DFT results

mercury cadmium chloride HgCd₃Cl₈ in R3̄m, interstitial hydrogen, in the growth environment that most promotes this defect
functional: r²SCAN+rVV10 with HSE06 band edges
remark: further charges may be stable
defect formation enthalpy with the Fermi energy at midgap: 1.09 eV

Cd2TeSe in P-4m2
functional: r²SCAN+rVV10
formation energy from the elements: -0.61 eV atom⁻¹